Computed values

hybrid DFT (HSE06) gives RbAg2CuS2 (space group I4/mmm, #139) a unit cell volume of 298.0 Å³ and a number of formula units Z of 2.